Computed values

According to HSE06 + SOC, n-type carriers in Mg(HSeO3)2 (#14) has a S (900 K, doping 1e+18 cm⁻³) of -732 μV K⁻¹, a S (900 K, doping 1e+19 cm⁻³) of -534 μV K⁻¹, a S (900 K, doping 1e+20 cm⁻³) of -338 μV K⁻¹ and a S (900 K, doping 1e+21 cm⁻³) of -156 μV K⁻¹.
At the HSE06 + SOC level, electrons in Cu2ZnSnS4 (P-42m) shows a S (900 K, doping 1e+18 cm⁻³) of -498 μV K⁻¹, a S (900 K, doping 1e+19 cm⁻³) of -320 μV K⁻¹ and a S (900 K, doping 1e+20 cm⁻³) of -147 μV K⁻¹.
According to HSE06 + SOC, holes in Sr4Al6O12S (I-43m) (remark: The holes are so heavy that they may hop rather than move in bands, which the calculation assumes) has a S (900 K, doping 1e+18 cm⁻³) of 821 μV K⁻¹, a S (900 K, doping 1e+19 cm⁻³) of 622 μV K⁻¹, a S (900 K, doping 1e+20 cm⁻³) of 424 μV K⁻¹ and a S (900 K, doping 1e+21 cm⁻³) of 220 μV K⁻¹.
According to r2SCAN + SOC, n-type carriers in Ga(SO4)F (#15) has a S (900 K, doping 1e+18 cm⁻³) of -551 μV K⁻¹, a S (900 K, doping 1e+19 cm⁻³) of -354 μV K⁻¹ and a S (900 K, doping 1e+20 cm⁻³) of -170 μV K⁻¹.